DFT results

1. Pd3Ba4 (I-43d, #220), neutral vacancy on the barium sublattice, supercell of 28 atoms, under barium-rich conditions: PET-OMat-S (machine-learned potential) ΔEf 1.6 eV